First-principles data

DFT-PBEsol gives tetragonal ordered Sc0.625Ga0.375N [P4mm, tetragonal] a unit cell volume (16 atoms) of 169.3 Å³ and a volume per atom of 10.58 Å³.
PET-OMat-S (machine-learned potential) gives orthorhombic V5Mn6Si (vanadium manganese silicide) [Cmmm, orthorhombic] a unit cell volume of 280.7 Å³ and a number of atoms in the cell of 24.
DFT (r2SCAN) gives orthorhombic AgRuO3 (silver ruthenium oxide) [Pmmm, orthorhombic] a unit cell volume (Z = 1) of 59.90 Å³.
PET-OMat-S (machine-learned potential) predicts that tetragonal intermetallic BaAgSn3 [I4mm, tetragonal] has a unit cell volume of 298.3 Å³ and a number of atoms in the cell of 10.
DFT (r2SCAN) predicts that trigonal ScBAlN3 [P3m1, trigonal] has a unit cell volume of 61.23 Å³ and a number of formula units Z of 1.
DFT-PBEsol gives cubic ordered Mg2Si0.25Ge0.75 [Pm-3m, cubic] a unit cell volume of 256.0 Å³, a number of atoms in the cell of 12 and a volume per atom of 21.33 Å³.
DFT-PBEsol gives tetragonal intermetallic NbCu [P4/mmm, tetragonal] a unit cell volume (2 atoms) of 28.94 Å³ and a volume per atom of 14.47 Å³.
MACE-MPA-0 (machine-learned potential) predicts that IrBiO4 [C2/c] has a unit cell volume of 310.3 Å³ and a number of atoms in the cell of 24.
PET-OMat-S (machine-learned potential) predicts that hexagonal La2AgCuSi2 (lanthanum silver copper silicide) [P-6m2, hexagonal] has a unit cell volume (6 atoms) of 136.0 Å³.
MACE-MPA-0 (machine-learned potential) predicts that tetragonal rutile VO2 has a unit cell volume (Z = 2) of 62.05 Å³ and a volume per atom of 10.34 Å³.
hybrid DFT (HSE06) gives tetragonal GaTiO (gallium titanium oxide) [P4/nmm, tetragonal] a unit cell volume (6 atoms) of 84.49 Å³.
DFT-PBE predicts that cubic Ni [Im-3m, cubic] has a unit cell volume of 21.78 Å³, a number of atoms in the cell of 2 and a volume per atom of 10.89 Å³.
hybrid DFT (HSE06) predicts that trigonal intermetallic CaYLi2Sn2 [P-3m1, trigonal] has a unit cell volume of 146.2 Å³ and a number of formula units Z of 1.
SevenNet-l3i5 (machine-learned potential) gives monoclinic Ti5TaN6 (titanium tantalum nitride) [C2/m, monoclinic] a unit cell volume (Z = 2) of 235.5 Å³.
PET-OMat-S (machine-learned potential) predicts that orthorhombic intermetallic PtCu2Al [Pmm2, orthorhombic] has a unit cell volume (Z = 1) of 53.55 Å³.
WC gives rhombohedral Pt3Te2 (platinum telluride) [R32, rhombohedral] a unit cell volume (hexagonal axes, 15 atoms) of 317.1 Å³.
DFT-PBEsol gives tetragonal KFeI4 (potassium iron iodide) [P-4, tetragonal] a unit cell volume (Z = 1) of 242.9 Å³.
PET-OMat-S (machine-learned potential) predicts that monoclinic HfTi2O6 (hafnium titanium oxide) [C2, monoclinic] has a unit cell volume of 385.9 Å³ and a number of atoms in the cell of 18.
r2SCAN+rVV10 predicts that tetragonal HgMn4Te4 (mercury manganese telluride) [I4/mmm, tetragonal] has a unit cell volume (18 atoms) of 522.2 Å³ and a volume per atom of 29.01 Å³.
DFT (r2SCAN) gives Y4Pd3Ga [Pmm2] a unit cell volume (Z = 1) of 181.7 Å³.
DFT (r2SCAN) gives orthorhombic TiMnB (titanium manganese boride) [Pnma, orthorhombic] a unit cell volume (Z = 4) of 130.3 Å³ and a volume per atom of 10.86 Å³.
DFT-PBEsol predicts that rhombohedral Hg2Be5S6Te [R3m, rhombohedral] has a unit cell volume (hexagonal axes) of 761.2 Å³ and a number of formula units Z of 3.
DFT (r2SCAN) predicts that MoSi2-type Ti2Zn has a unit cell volume of 96.48 Å³ and a number of formula units Z of 2.
PET-MAD-S 1.6 (machine-learned potential) predicts that orthorhombic CaSiPAs [I2_12_12_1, orthorhombic] has a unit cell volume (16 atoms) of 366.6 Å³.